First-principles data

monoclinic Bi6ZnP2O14F2 [No. 15] was studied in DFT-r2SCAN, where its average Bader charge of Bi equals 1.98 e, its average Bader charge of Zn equals 1.39 e, its average Bader charge of P equals 3.86 e, its average Bader charge of O equals -1.37 e and its average Bader charge of F equals -0.86 e. BaAl2GeS6 [P1] was studied in r2SCAN shifted to the HSE06 gap, where its refractive index at 589 nm in a direction 38° from the b axis equals 2.29, its refractive index at 589 nm for light polarized at 45° to a equals 2.30 and its refractive index at 589 nm for light polarized at 47° to a equals 2.34. Within r2SCAN+rVV10, monoclinic InAlSnF6 [No. 8] is found to have a mdh* of 9.6 m_e, an effective density of states for holes at T = 300 K of 7.5e+20 per cm³ and a splitting of the top two valence bands of 1.06 eV. Within DFT-r2SCAN, rhombohedral ordered Ga0.5Al0.5P [No. 160] is found to have a bulk modulus B of 89 GPa. orthorhombic Mg2Ni3Ge2 [No. 51] was studied in DFT-r2SCAN, where its ε″ (interband, 0.5 eV) equals 49, its ε″ (interband, 0.75 eV) equals 40, its ε″ (interband, 1 eV) equals 30, its ε″ (interband, 1.25 eV) equals 29, its ε″ (interband, 1.5 eV) equals 32 and its ε″ (interband, 2 eV) equals 17. Hf2AlSi2 [Immm] (-1.6% biaxial strain in the (010) plane) was studied in PET-MAD-S 1.6 (machine-learned potential) (remark: without LO-TO splitting), where its maximum zone-center phonon frequency (no LO-TO splitting) equals 459 cm^-1. a TiN/c-BN(001) stack was studied in r2SCAN with HSE06 band edges (remark: this method failed its lab check), where its n-type barrier height equals 2.37 eV and its p-type barrier height equals 3.42 eV. Ga-site Hg (next to 8 Ir and 4 V) in monoclinic VIr4Ga3 [No. 12] (sublattice concentration 1/12) was studied in DFT-PBEsol (remark: doubtful: it relaxed to a cell whose proportions differ from the given one's by over 8%), where its electronic DOS in a window of about ±0.4 eV centered on the Fermi energy equals 0.526 states/eV per atom, its spin polarization near the Fermi level equals 14.43 %, its cell spin magnetic moment equals 0.772 μB and its largest local spin magnetic moment μ_spin equals 0.223 μB. Within DFT-r2SCAN, monoclinic ordered Ga0.75Al0.25N [No. 6] (remark: signs depend on the cell's orientation) is found to have an electronic contribution to the Pockels coefficient r11 of -0.26 pm/V, an electronic contribution to the Pockels coefficient r31 of 0.23 pm/V, an electronic contribution to the Pockels coefficient r21 of 0.22 pm/V, an electronic contribution to the Pockels coefficient r62 of 0.21 pm/V, an electronic contribution to the Pockels coefficient r53 of 0.22 pm/V and an electronic contribution to the Pockels coefficient r33 of 0.13 pm/V. Within r2SCAN with HSE06 band edges, H at an interstitial site in rhombohedral K3MnCrO8 [No. 160] (host decomposition products as atomic reservoirs) (remark: further charges may be stable; Its formation energy is below zero at every Fermi level, so either the crystal takes up this defect in bulk, or a competing phase that would limit it isn't listed) is found to have an E_form (EF at midgap) of -0.26 eV. tetragonal BaCaBi [No. 129] was studied in r2SCAN+rVV10, where its average volume per atom equals 38.7 A^3/atom. monoclinic NiPS [No. 14] was studied in DFT-HSE06, where its magnitude of the largest Ni magnetic moment within atomic spheres equals 1.03 μB. tetragonal Sc2AgCu2 [No. 139] was studied in MACE-MPA-0 (machine-learned potential), where its bulk modulus B equals 81 GPa. orthorhombic CdMg3S3Se [No. 25] was studied in DFT-PBEsol, where its lowest Γ-point phonon frequency excluding acoustic modes (imaginary reported as negative) equals 54.10 cm^-1, its average electronic part of the relative permittivity equals 4.728 and its polarization-averaged long-wavelength refractive index equals 2.174. Holes in SbSe2 [C2/m] was studied in r2SCAN with spin–orbit coupling (remark: The undoped crystal's own electrons and holes change the coefficient by 10 μV/K or more up to 10¹⁹ per cm³ at 900 K, and the second set's often at heavier doping and lower temperature too. Those values hang on the gap, and on giving electrons and holes the same relaxation time. r2SCAN usually makes a gap too narrow. HSE06 gives these bands a gap of 1.14 eV), where its absolute Seebeck coefficient S(T = 300 K) at doping level N = 1e+18 cm⁻³ equals 625 μV/K, its absolute Seebeck coefficient S(T = 300 K) at doping level N = 1e+19 cm⁻³ equals 427 μV/K, its absolute Seebeck coefficient S(T = 300 K) at doping level N = 1e+20 cm⁻³ equals 237 μV/K and its absolute Seebeck coefficient S(T = 300 K) at doping level N = 1e+21 cm⁻³ equals 73 μV/K. The (01-12) face of rhombohedral SrGa2Sb2O7 [No. 155] (top layer a half-occupied layer of O, then Sb) was studied in DFT-r2SCAN, where its occupied surface-state level above the bulk VBM equals 0.48 eV and its average surface stress (fxx + fyy)/2 (positive in tension) equals 0.9 N/m. Within r2SCAN+rVV10, monoclinic SmDyNCl3 [No. 12] is found to have a ΔEf of -2.53 eV atom⁻¹. cubic Y4ZnSe3 [No. 221] was studied in DFT-r2SCAN, where its shear modulus G equals 43.4 GPa, its tensile modulus equals 109 GPa, its Poisson's ratio equals 0.26, its theoretical density equals 5.63 g/cm^3, its bulk modulus B equals 75.5 GPa and its universal elastic anisotropy index equals 1.2. Within DFT-r2SCAN, LaAg2Zn10 [Fmmm] is found to have a ρ × λ (worst axis) of 16.9 ×10⁻¹⁶ Ω m². C2H12F6N6Ti [C2/m] (at 2 GPa) was studied in rVV10 (remark: without LO-TO splitting), where its maximum zone-center phonon frequency (no LO-TO splitting) equals 3463 cm^-1. Within r2SCAN with spin–orbit coupling, hexagonal Ac3AlVS7 [No. 173] is found to have a mL(V) with spins along the c direction of -0.022 μB and an orbital contribution to the V magnetic moment with spins oriented along the a axis of -0.025 μB. Within Stillinger-Weber (force field), CdZn7S6Se2 [P3m1] is found to have a c44 of 29.91 GPa, a Poisson's ratio νH in the Hill approximation of 0.324, a polycrystalline longitudinal sound velocity of 5.256 km/s, a transverse acoustic velocity vT in polycrystalline form of 2.680 km/s and a θD from the mean sound velocity of 323.1 K. Within DFT-r2SCAN, monoclinic Zr2Rh2BiAs [No. 6] is found to have a number of electrons in occupied 6p states per Bi atom of 3.6, a barycentre of the filled part of the Bi 6p band referenced to the valence band edge Ev of -3.24 eV, a number of electrons in occupied 4s states per As atom of 1.6, a barycentre of the filled part of the As 4s band referenced to the valence band edge Ev of -11.36 eV, a number of electrons in occupied 4p states per As atom of 3.7 and a barycentre of the filled part of the As 4p band referenced to the valence band edge Ev of -3.50 eV. Within r2SCAN with HSE06 band edges, an Er/AlN(000-1) stack (remark: this method failed its lab check; 4f levels left out) is found to have an n-type barrier height of 2.03 eV and a p-type barrier height of 3.57 eV.